Computed values

NiTa2Se6, Bi at the Se position (site 2 of 3) in a sheet, 1 out of 18 by HISS → density of states within about 0.4 eV of the Fermi energy 0.115 states/eV per atom
NaLi6SbO6 (space group R-3m) by r2SCAN → energy above the ground-state hull 0.0 meV atom⁻¹, E_coh 4.14 eV per atom, mass density 3.43 g/cm³, formation enthalpy with spin-orbit coupling -1.982 eV per atom
CsAgTiO3 (space group C2/c) by r2SCAN → VB1–VB2 splitting 0.66 eV
potassium lutetium double molybdate (space group Pbcn) by r2SCAN → distance between the nearest molybdenum and oxygen atoms 1.72 angstrom, distance between the nearest lutetium and oxygen atoms 2.24 angstrom, distance between the nearest potassium and oxygen atoms 2.71 angstrom
Ta6NiRu5 (space group Immm) by r2SCAN → unscreened free-carrier plasma energy ħω_p 4.30 eV, smallest principal value of unscreened ħω_p 4.14 eV, lowest plasmon excitation energy 16.49 eV, solar-weighted absorptance of an optically thick sample 39 %, VLT (10 nm film) 18 %, width of the hyperbolic region 0.00 eV
amorphous germanium-arsenic-tellurium-sulfur (36 at.% Ge, 21 at.% As, 27 at.% Te and 16 at.% S) by r2SCAN (remark: a learned potential made the glass) → zero-frequency dielectric constant 21.953
a-Hf2Si2N2O5, antisite Si on the O site, ⟨…⟩ over sites by HSE06 (remark: this method failed its lab check in oxides; a learned potential made the glass) → transition level ε(1−/2−) measured from the VBM 3.39 eV, transition level ε(1−/2−) measured down from the CBM 1.00 eV, transition level ε(2+/0) measured from the VBM 2.59 eV, transition level ε(2+/0) measured down from the CBM 1.79 eV, transition level ε(0/2−) measured from the VBM 3.50 eV, transition level ε(0/2−) measured down from the CBM 0.88 eV
MnNiRuGe (space group F-43m) by r²SCAN + spin-orbit coupling → orbital moment μL of Mn for spins parallel to the a axis 0.017 Bohr magnetons, orbital moment μL of Ni for spins parallel to the a axis 0.033 Bohr magnetons, orbital moment μL of Ru for spins parallel to the a axis -0.026 Bohr magnetons
Ni2In-type strontium fluoride, (10-10) surface by r2SCAN (remark: perhaps lowered by a distortion) → surface energy per unit area 0.39 J/m2 [observed: SrF2 (fluorite, Fm-3m): surface energy = 0.42 J/m² (controlled cleavage)]
Cd4ZnTe5 (space group R3m), antisite Te on the Cd sublattice, crystallographic site 3a located at 0, 0, 0.2 by HSE06 (remark: further charges may be stable) → transition level ε(2+/1+) measured from the VBM 0.20 eV, transition level ε(2+/1+) measured down from the CBM 1.37 eV, transition level ε(1+/0) measured from the VBM 0.41 eV, transition level ε(1+/0) measured down from the CBM 1.16 eV, transition level ε(0/2−) measured from the VBM 1.28 eV, transition level ε(0/2−) measured down from the CBM 0.29 eV
silver gallium telluride (space group P2_1/c) by r²SCAN+rVV10 (remark: without LO-TO splitting) → top zone-centre optical mode 228 cm^-1
Co2FeRhSe6 (space group R3) by r2SCAN → Js 0.057 T, spin polarisation P(EF) -50 %
C16H19NO3S (space group P2_1) by r²SCAN+rVV10 → energy above the ground-state hull 184 meV atom⁻¹, E_coh 4.79 eV per atom, mass density 1.44 g/cm³
Hf5Ge3 (space group P6_3/mcm) by r2SCAN → plasma energy ħω_p 3.05 eV, RMS Fermi velocity 4.27 ×10⁵ m/s, resistivity–mean free path product (ρλ) 23.7 ×10⁻¹⁶ Ω m², minimum unscreened plasma frequency 2.57 eV, ħω_p (max) 3.84 eV, ρλ along the most favorable axis 15.8 ×10⁻¹⁶ Ω m²
wurtz-stannite Li2CdSiS4, N at the S position, under growth conditions most conducive to the defect, on the 2a site at (0, 0.69, 0.34) by r²SCAN with HSE06 band edges (remark: further charges may be stable) → formation energy at the VBM for charge state +2 2.08 eV, formation energy at the VBM for charge state +1 2.61 eV, formation energy at the VBM for charge state 0 3.03 eV, formation energy at the VBM for charge state -1 4.30 eV
YAcO2Se (space group P4mm), at 600 K by r2SCAN → κph ∥ a 7.7 W/m-K, κph ∥ b 7.7 W/m-K, phonon thermal conductivity parallel to c 3.6 W/m-K